First-principles data

Na2 Pd1 S2 [#36] | DD-r²SCANH with spin-orbit coupling | calculated band gap 2.39 eV